When NZP-type calcium titanium phosphate is calculated with r2SCAN, the shear modulus is 53.8 GPa, the Young's modulus is 129 GPa, the Poisson ratio is 0.20, the density is 2.96 g/cm³, the hydrostatic bulk modulus is 65.1 GPa and the universal anisotropy index is 0.91.
We ran r2SCAN on Zn3ScGaO6 (R3m) (at 300 K) and found that its median speed (heat carriers along the worst direction) is 2.5 km/s and its median lifetime (heat carriers along the worst direction) is 58 ps.
We ran r2SCAN on Y3Ru3Ge2Si (P-62m) and found that its interband ε2 (0.5 eV) is 4.2, its interband ε2 (0.75 eV) is 29, its interband ε2 (1 eV) is 30, its interband ε2 (1.25 eV) is 24, its interband ε2 (1.5 eV) is 25 and its interband ε2 (2 eV) is 14.
We ran r2SCAN+rVV10 with HSE06 band edges on an Ag monovacancy in Ag2GaAlTe4 (I-4) (Wyckoff 2c, x = 0, y = 0.5, z = 0.25, in the chemical potential limit that most favors the defect) and found that its formation energy with Fermi level at valence band top (charge 0) is 0.58 eV and its formation energy with Fermi level at valence band top (charge -1) is 0.62 eV.
We ran r2SCAN on the (310) surface of CaC2 (calcium acetylide) (I4/mmm) (terminated by half a layer of CaC2, with CaC2 beneath, from the bulk band edges) and found that its surface electron affinity is 3.70 eV.
We ran r2SCAN with HSE06 band edges on a N self-interstitial in Ca3Al2N4 (C2/c) (under the most favorable growth conditions for the defect) and found that its formation energy with Fermi level in mid gap is 2.75 eV.
When CuIn4 (P4/mmm) is calculated with r2SCAN, the plasma frequency is 7.71 eV, the rms Fermi velocity is 12.1 ×10⁵ m/s, the resistivity times mean free path is 10.3 ×10⁻¹⁶ Ω m², the lowest plasma frequency is 7.68 eV, the highest plasma frequency is 7.77 eV and the resistivity times mean free path along best axis is 10.1 ×10⁻¹⁶ Ω m².
When Hf2ZrSnSe8 (P3m1) is calculated with rVV10, the elastic constant C33 is 41.04 GPa, the elastic constant C44 is 9.63 GPa and the Poisson's ratio (Hill average) is 0.251.
We ran r2SCAN on SbAsTe2Se (Pnma) and found that its electronic permittivity by r2SCAN is 22.27.
We ran HSE06 on interstitial As (As_i) diffusion in monoclinic zirconium oxide (P21/c) (-1 charge state) and found that its migration barrier (within the (1 0 0) plane) is 1.57 eV.
We ran r2SCAN on MgAlCrS4 (Imma) and found that its theoretical band gap is 2.11 eV.
We ran r2SCAN+U on LiV2O3(PO4) (P21) and found that its volume is 10.6 Å³/atom.
When electrons in the conduction band of Sr2Nb2O7 (strontium pyroniobate) (Cmcm) is calculated with r2SCAN+SOC, the Seebeck coefficient at 900 K (doping 1e+18 per cm³) is -641 μV/K, the Seebeck coefficient at 900 K (doping 1e+19 per cm³) is -444 μV/K, the Seebeck coefficient at 900 K (doping 1e+20 per cm³) is -254 μV/K and the Seebeck coefficient at 900 K (doping 1e+21 per cm³) is -118 μV/K.
When Ga substituting for Al in amorphous aluminum-hafnium-oxygen (25 at.% Al, 12.5 at.% Hf and 62.5 at.% O) is calculated with HSE06 (remark: this method missed its lab check; a learned potential made the glass; only 3 of 6 sites gave a value; often inside a band), the standard deviation over sites of the vertical level above valence band (charge -1 to -2) is 0.21 eV.
We ran r2SCAN+rVV10 on Mg2GaSbN4 (Pmn21) and found that its largest acousto-optic figure of merit for longitudinal sound is 4.59 10⁻¹⁵ s³/kg, its largest Brillouin figure n⁷p²/ρv is 150.9 10⁻⁹ m² s/kg, its change of the mean refractive index with pressure is -4.73 10⁻³ per GPa and its largest stress-optic coefficient is 4.40 per TPa.
We ran r2SCAN on Sr2Sc2Sn2O (I4/mmm) and found that its sunlight absorbed by an opaque piece is 58 %, its daylight through a 10 nm film is 33 %, its width of hyperbolic range is 0.00 eV and its mean interband ε2 from 800 to 2500 nm is 14.